Simulation summary

## tetragonal SnFe₈ [#139]
r2SCAN results
real part of the dielectric constant at a wavelength of 633 nm: -3.8
dielectric loss factor ε″ at 633 nm wavelength: 17

## tetragonal Au₈Pt₄Ba [#139]
r2SCAN results
real part of the dielectric constant at a wavelength of 633 nm: -3.8
dielectric loss factor ε″ at 633 nm wavelength: 15

## tetragonal GaAu₂Y₃ [#123]
r2SCAN results
real part of the dielectric constant at a wavelength of 633 nm: -3.8
dielectric loss factor ε″ at 633 nm wavelength: 17

## trigonal Pt₂Nb₃Ti₄ [#164]
r2SCAN results
real part of the dielectric constant at a wavelength of 633 nm: -12
dielectric loss factor ε″ at 633 nm wavelength: 39

## orthorhombic Sn₂PdBa [#63]
r2SCAN results
real part of the dielectric constant at a wavelength of 633 nm: -2.3
dielectric loss factor ε″ at 633 nm wavelength: 12

## trigonal GaZn₂Sc₃ [#164]
r2SCAN results
real part of the dielectric constant at a wavelength of 633 nm: 1.8
dielectric loss factor ε″ at 633 nm wavelength: 24

## orthorhombic Pd₂MgSr₂ [#43]
r2SCAN results
real part of the dielectric constant at a wavelength of 633 nm: -8.5
dielectric loss factor ε″ at 633 nm wavelength: 9.3

## tetragonal PtRhFe₆ [#123]
r2SCAN results
real part of the dielectric constant at a wavelength of 633 nm: -5.3
dielectric loss factor ε″ at 633 nm wavelength: 23

## ZnBi [P63/mmc]
r2SCAN+rVV10 results
real part of the dielectric constant at a wavelength of 633 nm: -15
dielectric loss factor ε″ at 633 nm wavelength: 21

## LaMnRuSi2 [I-4m2]
r2SCAN results
real part of the dielectric constant at a wavelength of 633 nm: 1.7
dielectric loss factor ε″ at 633 nm wavelength: 20

## tetragonal AgMg₃Ba₂Ge₄ [#115]
r2SCAN results
real part of the dielectric constant at a wavelength of 633 nm: 6.7
dielectric loss factor ε″ at 633 nm wavelength: 6.7

## orthorhombic AuHo₂ [#62]
r2SCAN results
real part of the dielectric constant at a wavelength of 633 nm: -0.80
dielectric loss factor ε″ at 633 nm wavelength: 19